Calculated properties

| Compound | Symmetry | Functional | Result |
|---|---|---|---|
| trigonal SnSi5 | P-3m1 | GFN1-xTB (tight binding) | cell volume (Z = 2) 280.0 Å³; volume per atom 23.33 Å³ |
| Sr2ZnGeS5 | Pbca | r2SCAN | cell volume 1702 Å³; number of formula units Z 8 |